Calculated properties

Al6NP4As in P3m1; HSE06 hybrid DFT; volume of the conventional unit cell: 228.6 Å³; number of formula units Z: 1
BAs in P-6m2; DFT-LDA; volume of the conventional unit cell: 70.32 Å³; number of atoms in the cell: 4
AsS2 in P21; r²SCAN+rVV10; volume of the conventional unit cell: 544.8 Å³; number of atoms in the cell: 24
ScCsSe2 in R-3m; HSE06 hybrid DFT; volume of the conventional unit cell (hexagonal axes, Z = 3): 350.7 Å³
Al3NP2 in P3m1; DFT (PBE); volume of the conventional unit cell (6 atoms): 103.1 Å³
Mn3PtC in P-4m2; DFT (PBEsol); volume of the conventional unit cell (Z = 1): 56.38 Å³
K3AgU2S6 in C2/m; r²SCAN+rVV10; volume of the conventional unit cell: 612.7 Å³; number of atoms in the cell: 24; volume per atom: 25.53 Å³
SnBrI in Pnma; r²SCAN+rVV10; volume of the conventional unit cell (12 atoms): 410.7 Å³
TaTiC2 in P4/mmm; DFT-LDA; volume of the conventional unit cell: 41.03 Å³; number of formula units Z: 1; volume per atom: 10.26 Å³
Lu4PdPt3P4 in Fmm2; SevenNet-0 (machine-learned potential); volume of the conventional unit cell (Z = 4): 880.6 Å³
TaNb5W4Mo2 in I4mm; MACE-MPA-0 (machine-learned potential); volume of the conventional unit cell (Z = 2): 408.3 Å³; volume per atom: 17.01 Å³
AlB3N4 in P-6m2; rev-vdW-DF2; volume of the conventional unit cell: 85.84 Å³; number of atoms in the cell: 8; volume per atom: 10.73 Å³